Sr2ScNi3As4 (P-4m2) | r2SCAN | mean net atomic charge of Sr from Bader analysis: 1.39 e | mean net atomic charge of Sc from Bader analysis: 1.54 e | mean net atomic charge of Ni from Bader analysis: -0.17 e | mean net atomic charge of As from Bader analysis: -0.95 e
MgIr6Ga5 (Cmmm) | r2SCAN | mean net atomic charge of Mg from Bader analysis: 1.64 e | mean net atomic charge of Ir from Bader analysis: -1.00 e | mean net atomic charge of Ga from Bader analysis: 0.88 e
Mg2In3Ga4 (C2/c, monoclinic) | r2SCAN | mean net atomic charge of Mg from Bader analysis: 1.49 e | mean net atomic charge of In from Bader analysis: -0.35 e | mean net atomic charge of Ga from Bader analysis: -0.48 e
PbCd2UO6 (R-3) | r2SCAN | mean net atomic charge of Pb from Bader analysis: 1.46 e | mean net atomic charge of Cd from Bader analysis: 1.31 e | mean net atomic charge of U from Bader analysis: 2.97 e | mean net atomic charge of O from Bader analysis: -1.17 e
ScPt2In (Fm-3m, cubic) | r2SCAN | mean net atomic charge of Sc from Bader analysis: 1.70 e | mean net atomic charge of Pt from Bader analysis: -1.22 e | mean net atomic charge of In from Bader analysis: 0.74 e
K2PtH6 (Fm-3m) | r2SCAN | mean net atomic charge of K from Bader analysis: 0.84 e | mean net atomic charge of Pt from Bader analysis: 0.08 e | mean net atomic charge of H from Bader analysis: -0.29 e
C13H10I2N2O (C2/c, monoclinic) | r2SCAN+rVV10 | mean net atomic charge of C from Bader analysis: 0.17 e | mean net atomic charge of H from Bader analysis: 0.16 e | mean net atomic charge of O from Bader analysis: -1.29 e | mean net atomic charge of N from Bader analysis: -1.33 e | mean net atomic charge of I from Bader analysis: 0.11 e
Zr2Cr4Co3C3 (C2/c) | r2SCAN | mean net atomic charge of Zr from Bader analysis: 1.74 e | mean net atomic charge of Cr from Bader analysis: 0.88 e | mean net atomic charge of Co from Bader analysis: -0.69 e | mean net atomic charge of C from Bader analysis: -1.64 e
C32H36Al2Cl2CrN2S2 (P-1) | r2SCAN+rVV10 | mean net atomic charge of Cl from Bader analysis: -0.76 e
Na2CaUCl8 (P2/m) | r2SCAN+U | mean net atomic charge of Na from Bader analysis: 0.89 e | mean net atomic charge of Ca from Bader analysis: 1.61 e | mean net atomic charge of U from Bader analysis: 2.46 e | mean net atomic charge of Cl from Bader analysis: -0.73 e
ZrCuZn11 (C2/m, monoclinic) | r2SCAN | mean net atomic charge of Zr from Bader analysis: 1.46 e | mean net atomic charge of Cu from Bader analysis: -0.33 e | mean net atomic charge of Zn from Bader analysis: -0.10 e
Dy3Cu4Sn4 (Immm) | r2SCAN | mean net atomic charge of Dy from Bader analysis: 1.52 e | mean net atomic charge of Cu from Bader analysis: -0.36 e | mean net atomic charge of Sn from Bader analysis: -0.78 e